DFT results

[HISS+SOC] Al4 Ba2 Ge1 Si3 in P-4m2: unit cell volume = 218.8 Å³, number of formula units Z = 1
[MACE-MPA-0 (machine-learned potential)] Au3 Bi1 In1 Sn1 in R3: unit cell volume (hexagonal axes, 18 atoms) = 430.9 Å³
[SevenNet-l3i5 (machine-learned potential)] Fe1 Mn1 Ti2 in P4/mmm: volume of the conventional unit cell (Z = 1) = 52.34 Å³, volume per atom = 13.08 Å³
[GGA-PBEsol] Ag1 Co2 Cu1 O4 in P-6m2: unit cell volume (Z = 1) = 81.47 Å³, volume per atom = 10.18 Å³
[r²SCAN] Au1 Ca1 In1 in P-62m: volume of the conventional unit cell (9 atoms) = 213.8 Å³
[r²SCAN] Ni1 O9 Ru2 Sr3 in C2/c: unit cell volume (60 atoms) = 748.8 Å³
[GGA-PBEsol] As1 B4 In3 P6 in R3m: volume of the unit cell (hexagonal axes) = 713.3 Å³, number of atoms in the cell = 42, volume per atom = 16.98 Å³
[LDA] ordered Mg0.2Cd0.2Zn0.6S in R3m: volume of the conventional unit cell (hexagonal axes, 30 atoms) = 606.2 Å³
[r²SCAN] In1 P1 Pt5 in P4/mmm: cell volume (7 atoms) = 110.3 Å³
[mBEEF] MoSi2-type Au2Al: unit cell volume = 95.23 Å³, number of formula units Z = 2, volume per atom = 15.87 Å³
[r²SCAN] Pd5Zn4In in P4/mmm: volume of the unit cell = 146.2 Å³, number of formula units Z = 1, volume per atom = 14.62 Å³
[HSEsol] Sc2Au3Sb3 in Imm2: volume of the unit cell (16 atoms) = 383.8 Å³
[PET-OMAD-S+D3(BJ) (machine-learned potential)] yttrium sulfide in P-3m1: cell volume (Z = 1) = 114.9 Å³
[EAM (force field)] Au9 Cu1 Ni2 in Cmmm: volume of the unit cell = 374.1 Å³, number of atoms in the cell = 24
[PBE+D3(BJ)] 1T-PtSe2 in P-3m1: unit-cell volume = 59.35 Å³, number of atoms in the cell = 3
[GGA-PBEsol] Be1 Ga1 N3 Si1 in Cc: unit cell volume = 222.8 Å³, number of atoms in the cell = 24